First-principles data

fresnoite-type V3K2O8 | r2SCAN+U shifted to the HSE06 gap | threshold energy for direct absorption of 1 per micrometer 3.04 eV | calculated excess of the optical onset over the energy gap 0.06 eV | threshold energy for direct absorption of 10 per micrometer 3.12 eV | direct optical absorption coefficient α at λ = 589 nm 0.00 per μm | ideal solar cell efficiency for a 0.5 μm thick absorber with direct absorption only 4.2 %
CuSrKBr4 (P2_1/m, monoclinic) | r2SCAN+rVV10 shifted to the HSE06 gap | threshold energy for direct absorption of 1 per micrometer 4.26 eV | calculated excess of the optical onset over the energy gap 0.30 eV | threshold energy for direct absorption of 10 per micrometer 5.49 eV | direct optical absorption coefficient α at λ = 589 nm 0.00 per μm | ideal solar cell efficiency for a 0.5 μm thick absorber with direct absorption only 0.0 %
Ti4Ag2O9 (C2/m, monoclinic) | r2SCAN shifted to the HSE06 gap | threshold energy for direct absorption of 1 per micrometer 3.21 eV | calculated excess of the optical onset over the energy gap 0.04 eV | threshold energy for direct absorption of 10 per micrometer 4.08 eV | direct optical absorption coefficient α at λ = 589 nm 0.00 per μm | ideal solar cell efficiency for a 0.5 μm thick absorber with direct absorption only 2.0 %
VRbBr3 (P6_3cm, hexagonal) | r2SCAN+U+rVV10 shifted to the HSE06 gap | threshold energy for direct absorption of 1 per micrometer 4.22 eV | calculated excess of the optical onset over the energy gap 0.12 eV | threshold energy for direct absorption of 10 per micrometer 5.15 eV | direct optical absorption coefficient α at λ = 589 nm 0.00 per μm | ideal solar cell efficiency for a 0.5 μm thick absorber with direct absorption only 0.0 %
C12H12Cl2CuN8O8 (C2/m) | r2SCAN+rVV10 shifted to the HSE06 gap | threshold energy for direct absorption of 1 per micrometer 4.93 eV | calculated excess of the optical onset over the energy gap 2.03 eV | threshold energy for direct absorption of 10 per micrometer 5.19 eV | direct optical absorption coefficient α at λ = 589 nm 0.00 per μm | ideal solar cell efficiency for a 0.5 μm thick absorber with direct absorption only 0.3 %
AuLi5O4 (C2/m, monoclinic) | r2SCAN shifted to the HSE06 gap | threshold energy for direct absorption of 1 per micrometer 4.22 eV | calculated excess of the optical onset over the energy gap 0.44 eV | threshold energy for direct absorption of 10 per micrometer 4.63 eV | direct optical absorption coefficient α at λ = 589 nm 0.00 per μm | ideal solar cell efficiency for a 0.5 μm thick absorber with direct absorption only 0.0 %
BiGd3O4I4 (Amm2, orthorhombic) | r2SCAN+rVV10 shifted to the HSE06 gap | threshold energy for direct absorption of 1 per micrometer 4.04 eV | calculated excess of the optical onset over the energy gap 0.13 eV | threshold energy for direct absorption of 10 per micrometer 4.25 eV | direct optical absorption coefficient α at λ = 589 nm 0.00 per μm | ideal solar cell efficiency for a 0.5 μm thick absorber with direct absorption only 0.0 %
MnSe2O5 (C2/c, monoclinic) | r2SCAN+U shifted to the HSE06 gap | threshold energy for direct absorption of 1 per micrometer 3.77 eV | calculated excess of the optical onset over the energy gap 0.06 eV | threshold energy for direct absorption of 10 per micrometer 4.95 eV | direct optical absorption coefficient α at λ = 589 nm 0.00 per μm | ideal solar cell efficiency for a 0.5 μm thick absorber with direct absorption only 0.3 %
GaYTl2Br6 (R3, rhombohedral) | r2SCAN+rVV10 shifted to the HSE06 gap | threshold energy for direct absorption of 1 per micrometer 3.96 eV | calculated excess of the optical onset over the energy gap 0.33 eV | threshold energy for direct absorption of 10 per micrometer 4.07 eV | direct optical absorption coefficient α at λ = 589 nm 0.00 per μm | ideal solar cell efficiency for a 0.5 μm thick absorber with direct absorption only 0.1 %
NbLa2RbO6 (C2/m, monoclinic) | r2SCAN shifted to the HSE06 gap | threshold energy for direct absorption of 1 per micrometer 5.55 eV | calculated excess of the optical onset over the energy gap 0.28 eV | threshold energy for direct absorption of 10 per micrometer 5.71 eV | direct optical absorption coefficient α at λ = 589 nm 0.00 per μm | ideal solar cell efficiency for a 0.5 μm thick absorber with direct absorption only 0.0 %
lithium magnesium nitride (Pnma, orthorhombic) | r2SCAN shifted to the HSE06 gap | threshold energy for direct absorption of 1 per micrometer 3.58 eV | calculated excess of the optical onset over the energy gap 0.11 eV | threshold energy for direct absorption of 10 per micrometer 4.25 eV | direct optical absorption coefficient α at λ = 589 nm 0.00 per μm | ideal solar cell efficiency for a 0.5 μm thick absorber with direct absorption only 1.0 %
Rb4AuHBr2 (P2/m) | r2SCAN+rVV10 shifted to the HSE06 gap | threshold energy for direct absorption of 1 per micrometer 3.63 eV | calculated excess of the optical onset over the energy gap 0.17 eV | threshold energy for direct absorption of 10 per micrometer 4.18 eV | direct optical absorption coefficient α at λ = 589 nm 0.00 per μm | ideal solar cell efficiency for a 0.5 μm thick absorber with direct absorption only 0.9 %
CoYSr3O6 (R-3c, rhombohedral) | r2SCAN+U shifted to the HSE06 gap | threshold energy for direct absorption of 1 per micrometer 4.55 eV | calculated excess of the optical onset over the energy gap 0.22 eV | threshold energy for direct absorption of 10 per micrometer 4.79 eV | direct optical absorption coefficient α at λ = 589 nm 0.00 per μm | ideal solar cell efficiency for a 0.5 μm thick absorber with direct absorption only 0.0 %
Cs2AgCuCl4 (Fddd) | r2SCAN+rVV10 shifted to the HSE06 gap | threshold energy for direct absorption of 1 per micrometer 4.04 eV | calculated excess of the optical onset over the energy gap 0.39 eV | threshold energy for direct absorption of 10 per micrometer 5.75 eV | direct optical absorption coefficient α at λ = 589 nm 0.00 per μm | ideal solar cell efficiency for a 0.5 μm thick absorber with direct absorption only 0.1 %
BiAsO3 (P2_1/c, monoclinic) | r2SCAN shifted to the HSE06 gap + spin-orbit coupling | threshold energy for direct absorption of 1 per micrometer 3.09 eV | calculated excess of the optical onset over the energy gap 0.08 eV | threshold energy for direct absorption of 10 per micrometer 3.55 eV | direct optical absorption coefficient α at λ = 589 nm 0.00 per μm | ideal solar cell efficiency for a 0.5 μm thick absorber with direct absorption only 3.4 %
C9H12CuN4O6 (P-1, triclinic) | r2SCAN+rVV10 shifted to the HSE06 gap | threshold energy for direct absorption of 1 per micrometer 4.69 eV | calculated excess of the optical onset over the energy gap 0.67 eV | threshold energy for direct absorption of 10 per micrometer 5.30 eV | direct optical absorption coefficient α at λ = 589 nm 0.00 per μm | ideal solar cell efficiency for a 0.5 μm thick absorber with direct absorption only 0.0 %
NaAuI4O12 (P1, triclinic) | r2SCAN shifted to the HSE06 gap | threshold energy for direct absorption of 1 per micrometer 3.64 eV | calculated excess of the optical onset over the energy gap 0.04 eV | threshold energy for direct absorption of 10 per micrometer 3.83 eV | direct optical absorption coefficient α at λ = 589 nm 0.00 per μm | ideal solar cell efficiency for a 0.5 μm thick absorber with direct absorption only 0.7 %
InPaB2O6 (C2/c, monoclinic) | r2SCAN shifted to the HSE06 gap | threshold energy for direct absorption of 1 per micrometer 3.11 eV | calculated excess of the optical onset over the energy gap 0.08 eV | threshold energy for direct absorption of 10 per micrometer 3.50 eV | direct optical absorption coefficient α at λ = 589 nm 0.00 per μm | ideal solar cell efficiency for a 0.5 μm thick absorber with direct absorption only 3.4 %
Rb2K3IO6 (C2/m) | r2SCAN shifted to the HSE06 gap | threshold energy for direct absorption of 1 per micrometer 4.43 eV | calculated excess of the optical onset over the energy gap 0.88 eV | threshold energy for direct absorption of 10 per micrometer 5.16 eV | direct optical absorption coefficient α at λ = 589 nm 0.00 per μm | ideal solar cell efficiency for a 0.5 μm thick absorber with direct absorption only 0.0 %
ruthenium tetroxide (C2/c, monoclinic) | r2SCAN+rVV10 shifted to the HSE06 gap | threshold energy for direct absorption of 1 per micrometer 3.63 eV | calculated excess of the optical onset over the energy gap 0.09 eV | threshold energy for direct absorption of 10 per micrometer 3.71 eV | direct optical absorption coefficient α at λ = 589 nm 0.00 per μm | ideal solar cell efficiency for a 0.5 μm thick absorber with direct absorption only 0.8 %
Ca5MnCl12 (C2/m) | r2SCAN+U+rVV10 shifted to the HSE06 gap | threshold energy for direct absorption of 1 per micrometer 6.60 eV | calculated excess of the optical onset over the energy gap 0.87 eV | threshold energy for direct absorption of 10 per micrometer 7.02 eV | direct optical absorption coefficient α at λ = 589 nm 0.00 per μm | ideal solar cell efficiency for a 0.5 μm thick absorber with direct absorption only 0.0 %
Ta2MnCa2O8 (C2/c, monoclinic) | r2SCAN+U shifted to the HSE06 gap | threshold energy for direct absorption of 1 per micrometer 4.53 eV | calculated excess of the optical onset over the energy gap 0.11 eV | threshold energy for direct absorption of 10 per micrometer 4.73 eV | direct optical absorption coefficient α at λ = 589 nm 0.00 per μm | ideal solar cell efficiency for a 0.5 μm thick absorber with direct absorption only 0.0 %
alpha-copper(II) orthovanadate | r2SCAN shifted to the HSE06 gap | threshold energy for direct absorption of 1 per micrometer 3.33 eV | calculated excess of the optical onset over the energy gap 0.01 eV | threshold energy for direct absorption of 10 per micrometer 3.48 eV | direct optical absorption coefficient α at λ = 589 nm 0.00 per μm | ideal solar cell efficiency for a 0.5 μm thick absorber with direct absorption only 2.1 %
NpSrKO4 (I4mm, tetragonal) | r2SCAN shifted to the HSE06 gap | threshold energy for direct absorption of 1 per micrometer 3.28 eV | calculated excess of the optical onset over the energy gap 0.64 eV | threshold energy for direct absorption of 10 per micrometer 5.78 eV | direct optical absorption coefficient α at λ = 589 nm 0.00 per μm | ideal solar cell efficiency for a 0.5 μm thick absorber with direct absorption only 1.8 %
AgY2NaS4 (Imma, orthorhombic) | r2SCAN shifted to the HSE06 gap | threshold energy for direct absorption of 1 per micrometer 3.32 eV | calculated excess of the optical onset over the energy gap 0.57 eV | threshold energy for direct absorption of 10 per micrometer 3.73 eV | direct optical absorption coefficient α at λ = 589 nm 0.00 per μm | ideal solar cell efficiency for a 0.5 μm thick absorber with direct absorption only 1.8 %
Cs2NaAsO4 (P21/m) | r2SCAN shifted to the HSE06 gap | threshold energy for direct absorption of 1 per micrometer 6.29 eV | calculated excess of the optical onset over the energy gap 0.67 eV | threshold energy for direct absorption of 10 per micrometer 6.85 eV | direct optical absorption coefficient α at λ = 589 nm 0.00 per μm | ideal solar cell efficiency for a 0.5 μm thick absorber with direct absorption only 0.0 %
Mn3Cs2Te4 (Ibam, orthorhombic) | r2SCAN+rVV10 shifted to the HSE06 gap | threshold energy for direct absorption of 1 per micrometer 2.97 eV | calculated excess of the optical onset over the energy gap 0.15 eV | threshold energy for direct absorption of 10 per micrometer 3.37 eV | direct optical absorption coefficient α at λ = 589 nm 0.00 per μm | ideal solar cell efficiency for a 0.5 μm thick absorber with direct absorption only 4.8 %
Zn2MoO7Te (P2_1, monoclinic) | r2SCAN shifted to the HSE06 gap | threshold energy for direct absorption of 1 per micrometer 4.80 eV | calculated excess of the optical onset over the energy gap 0.00 eV | threshold energy for direct absorption of 10 per micrometer 4.96 eV | direct optical absorption coefficient α at λ = 589 nm 0.00 per μm | ideal solar cell efficiency for a 0.5 μm thick absorber with direct absorption only 0.0 %
ZnBa3O4 (R-3c, rhombohedral) | r2SCAN shifted to the HSE06 gap | threshold energy for direct absorption of 1 per micrometer 3.78 eV | calculated excess of the optical onset over the energy gap 0.30 eV | threshold energy for direct absorption of 10 per micrometer 5.02 eV | direct optical absorption coefficient α at λ = 589 nm 0.00 per μm | ideal solar cell efficiency for a 0.5 μm thick absorber with direct absorption only 0.6 %
MgFeAlCr3O8 (P1) | r2SCAN+U shifted to the HSE06 gap | threshold energy for direct absorption of 1 per micrometer 3.30 eV | calculated excess of the optical onset over the energy gap 0.05 eV | threshold energy for direct absorption of 10 per micrometer 4.61 eV | direct optical absorption coefficient α at λ = 589 nm 0.00 per μm | ideal solar cell efficiency for a 0.5 μm thick absorber with direct absorption only 2.2 %
Cs2Tl3F5 (C2/m) | r2SCAN shifted to the HSE06 gap | threshold energy for direct absorption of 1 per micrometer 3.52 eV | calculated excess of the optical onset over the energy gap 0.00 eV | threshold energy for direct absorption of 10 per micrometer 4.09 eV | direct optical absorption coefficient α at λ = 589 nm 0.00 per μm | ideal solar cell efficiency for a 0.5 μm thick absorber with direct absorption only 1.2 %
CsTl2AcCl6 (R3) | r2SCAN shifted to the HSE06 gap + spin-orbit coupling | threshold energy for direct absorption of 1 per micrometer 4.90 eV | calculated excess of the optical onset over the energy gap 0.20 eV | threshold energy for direct absorption of 10 per micrometer 4.90 eV | direct optical absorption coefficient α at λ = 589 nm 0.00 per μm | ideal solar cell efficiency for a 0.5 μm thick absorber with direct absorption only 0.0 %